Computed values

| Compound | Space group | Theory | Spectral reflectance R(λ) at 450 nm [%] | Spectral reflectance R(λ) at 550 nm [%] | Spectral reflectance R(λ) at 633 nm [%] | Spectral reflectance R(λ) at 650 nm [%] |
|---|---|---|---|---|---|---|
| Ti4AlAsN2 | #187 | r²SCAN | 54 | 54 | 52 | 52 |
| La2Ni6AlSi | C2/m | r²SCAN | 50 | 58 | 64 | 65 |
| YCu2Al | #166 | r²SCAN | 45 | 57 | 59 | 60 |
| Ta8Nb3 | #12 | r²SCAN | 45 | 40 | 51 | 56 |
| RhPdGe | #216 | r²SCAN | 44 | 52 | 56 | 56 |
| Ta2IrS6 | #12 | r2SCAN+rVV10 | 37 | 30 | 31 | 32 |
| Mg4RhIrIn2 | #187 | r²SCAN | 47 | 54 | 53 | 52 |
| Mg2FeRh3 | P4/mmm | r²SCAN | 57 | 56 | 57 | 58 |